Computed values

Within DFT (r2SCAN), SnGe2N4 (I-4, tetragonal) is found to have an enthalpy of formation of 0.1 eV atom⁻¹.